CrRhPt₂ in I4̄m2; DFT-r2SCAN; volume: 14.4 A^3/atom
MnVF₆ in P1̄; r2SCAN+U; spin splitting between the valence band edges: 2.98 eV; onset of opposite-spin states above the bottom of the conduction band: 0.95 eV
Nd4Si3S12 in R3c, at 600 K; DFT-r2SCAN; lattice thermal conductivity along the a axis within a single 100 nm grain: 0.37 W/m-K; intragranular κ_lat along the b axis (grain size 100 nm): 0.37 W/m-K; single-grain lattice thermal conductivity κ_l (c axis, 100 nm grain): 0.53 W/m-K
RbFe₂Te₃ in Cmcm; DFT-HSE06; high-frequency dielectric constant ε_∞: 8.02; index of refraction (n): 2.83; birefringence: 0.606; sub-bandgap reflectance: 0.229; clamped-ion polarisability: 31.5 Å³ per formula unit
silver sulfide (Ag₂S) in Cmcm; DFT-r2SCAN; electron effective mass m_e* along the a direction: 0.18 m_0; electron effective mass m_e* along the c direction: 0.50 m_0; effective electron mass in the b direction: 0.53 m_0 [lab value: Ag2S (P21/c): electron mass = 0.2 m_e (300 K)]
C₂₀H₁₀ClFN₂O in P1̄; r2SCAN+rVV10; heat of formation: -0.07 eV/atom
La2HfIn9 in P4/mmm; DFT-r2SCAN; absorption cross section per unit volume of a small sphere in water from 400 to 700 nm: 15 μm²/μm³; absorption cross section per unit volume of a small sphere in water from 700 to 1350 nm: 3.8 μm²/μm³
Cd₆ZnSb₂Te₄ in C2; r2SCAN+rVV10; rigidity modulus: 15 GPa; elastic modulus: 40 GPa
Ga₃PTe₃ in Cm; r2SCAN + SOC (remark: The undoped crystal's own electrons and holes change the coefficient by 10 μV/K or more up to 10¹⁹ per cm³ at 300 K, up to 10²⁰ at 600 K and up to 10²⁰ at 900 K, and the second set's often at heavier doping and lower temperature too. Those values, of which some even have their sign reversed, hang on the gap, and on giving electrons and holes the same relaxation time. r2SCAN usually makes a gap too narrow. HSE06 gives these bands a gap of 0.38 eV); undoped Seebeck coefficient at 300 K: -58 uV/K; undoped Seebeck coefficient at 600 K: -82 uV/K; undoped Seebeck coefficient at 900 K: -88 uV/K
Ba₃InGaSn₂ in Imm2; DFT-r2SCAN; volume: 36.8 A^3/atom
diyttrium carbide electride in R3̄m, dilute nitrogen at the carbon position; r2SCAN+rVV10 (remark: with a chemical potential of -1.28 eV for the replaced atom); heat of solution with respect to the pure elemental solute: -3.93 eV
La₂PtN₂ in Fmmm; DFT-PBEsol; DOS near E_F (about ±0.4 eV): 0.212 states/eV per atom; shear modulus (VRH average): 58.66 GPa; Young's modulus (Voigt–Reuss–Hill average): 153.1 GPa; VRH Poisson's ratio: 0.305; longitudinal wave velocity of the polycrystalline aggregate: 4.667 km/s; polycrystalline transverse sound velocity: 2.471 km/s
VₓSn₁₋ₓO₂ (x = 0.5) in Pmma, randomly substituted solid solution; DFT-HSE06; theoretical band-gap energy: 2.19 eV
hocartite (Ag₂FeSnS₄), temperature: 300 K; DFT-r2SCAN; lattice thermal conductivity along the a axis: 1.6 W/m-K; b-axis lattice thermal conductivity: 1.6 W/m-K; c-axis phonon thermal conductivity k_ph: 0.96 W/m-K
Sc8C3N in R-3m; DFT-r2SCAN; total magnetic moment per atom: 0.00 μB per atom
Cr₂S₂ICl in Pmm2; r2SCAN+rVV10; in-plane hole effective mass: 0.87 m_0; effective hole mass for density of states calculations: 1.7 m_0; effective DOS N_v (T = 300 K): 5.3e+19 cm⁻³; separation of the two highest valence bands in the VBM spin channel: 0.00 eV; magnitude of the VBM offset between spin channels: 0.02 eV
ReNiSn in F4̄3m; PBEsol+SOC; DOS near E_F (about ±0.2 eV): 1.220 states/eV per atom; maximum spin magnetic moment on a single atom: 1.343 μB; magnitude of the largest atomic orbital magnetic moment: 0.040 μB
BeHg₂Se₂Te in Imm2; PET-OMat-S (machine-learned potential); lowest zone-centre optic mode frequency (negative when imaginary): 24.87 cm-1
MgGa₂SiAs₄ in I4̄2m; DFT-r2SCAN; hole effective mass m_h* in the (001) plane: 0.48 m_0; m*_h,∥c: 0.38 m_0
fluorite-type strontium chloride in Fm3̄m, p-type conduction; HSE06 + SOC; Seebeck coefficient (1e+18 cm⁻³ doping, 900 K): 812 uV/K; Seebeck coefficient (1e+19 cm⁻³ doping, 900 K): 614 uV/K; Seebeck coefficient (1e+20 cm⁻³ doping, 900 K): 417 uV/K; Seebeck coefficient (1e+21 cm⁻³ doping, 900 K): 227 uV/K
MnC6H2O4N2·2H2O in P-1; r2SCAN+rVV10; bulk modulus B_0: 31 GPa
Na₄LiNi₅O₁₀ in C2/m; r2SCAN+U; electron density-of-states effective mass: 4.4 m_0; effective density of states at the conduction band edge at 300 K: 2.3e+20 cm⁻³; separation between the lowest conduction band and the next one of the same spin: 0.12 eV; effective mass of a hole (m*_h): 3.1 m_0; effective hole mass for density of states calculations: 3.8 m_0; effective DOS N_v (T = 300 K): 1.9e+20 cm⁻³
SrCa in P4/mmm; DFT-r2SCAN (remark: metallic, and in good metals electrons carry most of the heat); B/G: 2.18; longitudinal speed of sound: 3.29 km/s; shear wave velocity: 1.76 km/s; average acoustic velocity: 1.96 km/s; T_D: 159 K; minimum lattice thermal conductivity: 0.28 W/m-K
BiZrIrO₆ in P3̄1c; DFT-r2SCAN; total magnetic moment per atom: 0.22 μB per atom
Ca₂Rh₂Sn in C2/c; DFT-r2SCAN; CIELAB lightness L*: 78; color coordinate a*: -1; CIELAB yellow-blue coordinate b*: 1; C*_ab: 1
Ti5Ge2As2 in Cmce; DFT-r2SCAN; number of electrons in occupied 3d states per Ti atom: 3.0; barycentre of the filled part of the Ti 3d band referenced to the Fermi energy: -2.01 eV; number of electrons in occupied 4s states per Ge atom: 1.4; barycentre of the filled part of the Ge 4s band referenced to the Fermi energy: -9.56 eV; number of electrons in occupied 4p states per Ge atom: 3.1; barycentre of the filled part of the Ge 4p band referenced to the Fermi energy: -3.54 eV
Ca₂Rh₄GeSb₃ in P4̄m2; DFT-r2SCAN; absolute value of the nuclear quadrupole coupling constant of germanium: 39.3 MHz; position of the highest-frequency peak in the germanium NQR spectrum: 6.55 MHz
ThNi₂(0001)/Mg₃Sb₂(101̄1) interface; r2SCAN+rVV10 with HSE06 band edges (remark: this method failed a lab check: a barrier's change between two metals on one substrate); Schottky barrier height for electrons: 0.00 eV; Schottky barrier height for holes: 0.52 eV
SrAg₄Sb₂ in R3̄m; DFT-r2SCAN; absolute value of the nuclear quadrupole coupling constant of antimony: 25.9 MHz; position of the highest-frequency peak in the antimony NQR spectrum: 7.78 MHz
Mg3Ru2PdSn3 in P-62m; DFT-r2SCAN; principal EFG component V_zz at the Mg site: 1.21 ×10²¹ V/m²; Mg quadrupolar asymmetry parameter η_Q: 0.73; absolute value of the nuclear quadrupole coupling constant of magnesium: 5.84 MHz; position of the highest-frequency peak in the magnesium NQR spectrum: 1.62 MHz; principal EFG component V_zz at the Ru site: 6.43 ×10²¹ V/m²; Ru quadrupolar asymmetry parameter η_Q: 0.00
TiV4Ga in Cmmm; DFT-r2SCAN; volume: 14.5 A^3/atom
In₃BP₄ in Imm2, +1.2% (001) biaxial strain; DFT-PBEsol; DOS near E_F (about ±0.2 eV): 0.081 states/eV per atom; strain energy per atom: 1.141 meV atom⁻¹; average in-plane stress (tensile positive): 0.851 GPa